Calculated properties

r2SCAN run on hexagonal lutetium(III) hydride finished: lutetium 5d occupation number per atom = 2.1, band center ε_5d − EF of occupied Lu states = -4.28 eV, lutetium 4f occupation number per atom = 14, band center ε_4f − EF of occupied Lu states = -4.79 eV, hydrogen 1s occupation number per atom = 1.1, band center ε_1s − EF of occupied H states = -4.72 eV
PBEsol run on Na2Mg2PBi (P4mm) finished: bulk modulus = 32 GPa
r2SCAN run on Ni2IrSn4 (C2/m) finished: C44 = 67.3 GPa, C55 = 60.8 GPa, C66 = 48.0 GPa, C15 = -19.6 GPa, C25 = 7.6 GPa, C35 = -4.4 GPa
r2SCAN run on CaSn(OH)2Br2 (P3m1) finished: m* of holes parallel to the (001) plane = 1.2 mₑ
r2SCAN run on Zr6AuBi (Pm-3), (100) surface, a half layer of Zr termination above Zr2Au and, on the other side, a half layer of Zr termination above Zr2Bi finished: γ_avg = 1.68 J/m^2, mean direction-averaged surface stress (tensile positive) = 1.6 N/m
MACE-MPA-0 (machine-learned potential) run on ordered PtSi0.25Ge0.75 (Pm) finished: bulk modulus = 155 GPa
rVV10 run on aluminium monoxycarbide (I-42d) finished: electron band mass = 0.38 mₑ
r2SCAN run on CsIr4Al2As2 (P4/mmm) finished: density = 10.53 g/cc, decomposition energy (negative if stable) = 124 meV/atom, E_coh = 5.32 eV atom⁻¹, DOS at EF = 0.43 per eV per atom
r2SCAN run on Sr2NiP2 (C2/m) finished: C44 = 36.5 GPa, C55 = 54.3 GPa, C66 = 34.8 GPa, C15 = -5.0 GPa, C25 = 6.3 GPa, C35 = -4.9 GPa
r2SCAN+rVV10 run on TiSi2(010) [Fddd] on top of AlSb(110) [F-43m] (remark: this method failed a lab check: work of separation) finished: work of separation = 1.38 J/m^2
PBEsol run on Hf2GaN (R-3m) finished: theoretical VBM–CBM gap = 0.00 eV
r2SCAN+U+rVV10 shifted to the HSE06 gap run on Fe2TcCl8 (C2/m) finished: theoretical energy difference ΔE (absorption onset minus band gap) = 0.05 eV, E_onset (direct absorption, α = 10/μm) = 1.74 eV, direct absorption coefficient at 589 nm = 0.73 per μm, theoretical maximum power conversion efficiency of a 0.5 μm thick solar cell from direct absorption = 18.8 %
r2SCAN run on strontium digallide (Imma) finished: ε1 at 633 nm = 10, imaginary dielectric function ε2(633 nm) = 26
r2SCAN run on La4ZnC (C2/c) finished: theoretical VBM–CBM gap = 0.00 eV
r2SCAN run on Sc2CuIn (P4/mmm) finished: g(EF) = 0.63 per eV per atom
r2SCAN with HSE06 band edges run on kyanite (Al2SiO5) (P-1), F on O's site, site 2i at 0.32 0.12 0.32 (remark: further charges may be stable) finished: (+/-) CTL above the VBM = 7.09 eV, (+/-) CTL below the CBM = 0.61 eV
r2SCAN run on La2Ni3PtSi4 (P-4m2) finished: bulk modulus = 133 GPa
rSCAN run on Ca2SeTe (R3m) finished: energy relative to the R-3m phase = 84.59 meV/atom
r2SCAN+rVV10 with HSE06 band edges run on ordered Hg0.25Cd0.75Se (Pmn21), Se-on-Hg antisite defect, under the most favorable growth conditions for the defect finished: ΔHf (EF = E_VBM + Eg/2) = 1.32 eV
r2SCAN with HSE06 band edges run on heidornite (Na2Ca3B5O8(SO4)2(OH)2Cl), Li replacing Ca, 4e site (0, 0.39, 0.25) (remark: further charges may be stable) finished: PL band width W(300 K) for electron capture by the 0 state = 0.98 eV
r2SCAN with HSE06 band edges run on lapieite (CuNiSbS3), Mg replacing Cu, under the most favorable growth conditions for the defect finished: ΔEf(q = +1) with the Fermi energy at the VBM = 0.02 eV, ΔEf(q = 0) with the Fermi energy at the VBM = 1.43 eV
r2SCAN shifted to the HSE06 gap run on CsTa3O6(SeO3)2 (P-3m1) finished: refractive index in the long-wavelength limit = 1.94, ε_inf = 3.78, real refractive index (589 nm) = 1.99, long-wavelength Δn = 0.169, double refraction for 589 nm light = 0.189, Abbe number (νd) = 27
r2SCAN+rVV10 run on rock-salt lanthanum monoantimonide (Fm-3m) finished: imaginary part of the interband dielectric function at 3 eV = 11, imaginary part of the interband dielectric function at 5 eV = 11
PBEsol run on CuCo3 (P-6m2) finished: ΔEf = 0.07 eV atom⁻¹
r2SCAN run on La2Ir3Ge (R-3m) finished: C11 = 254 GPa, C12 = 90.3 GPa, C13 = 114 GPa, C33 = 274 GPa, C44 = 7.6 GPa, C14 = -5.3 GPa
r2SCAN+U run on NiRhO4 (I41md) finished: ΔEf = -0.86 eV atom⁻¹
r2SCAN run on GdURu2 (P4/mmm) finished: absorption cross section per particle volume (C_abs/V) for a small sphere immersed in water, 400 to 700 nm = 10 μm²/μm³, absorption cross section per particle volume (C_abs/V) for a small sphere immersed in water, 700 to 1350 nm = 4.6 μm²/μm³
r2SCAN run on Fe5Co2Ni3 (C2/m) finished: electric field gradient Vzz at Co = 1.81 ×10²¹ V/m², EFG asymmetry parameter η at the Co site = 0.03, magnitude of the Co quadrupole coupling constant = 18.4 MHz, highest-frequency Co NQR line = 3.94 MHz
r2SCAN run on A15 Ta3Au finished: lowest Γ-point phonon frequency excluding acoustic modes (imaginary reported as negative) = 76.43 cm⁻¹
r2SCAN+rVV10 run on RbInAl2Br8 (R-3) finished: m* of holes parallel to the (001) plane = 2.7 mₑ, effective hole mass along the crystallographic c axis = 26 mₑ
r2SCAN run on Sr9Cu2Zn4O14 (C2/m), small hole polaron finished: energy gain of the trapped state over the delocalized state = 0.60 eV, level energy relative to the VBM (E − E_VBM) = 1.33 eV, lattice distortion energy = 0.73 eV, migration barrier = 0.12 eV
r2SCAN run on CuMgRhO4 (Imma) finished: average spin moment per Cu atom including induced moments = 0.77 μ_B, average spin moment per Rh atom including induced moments = 0.77 μ_B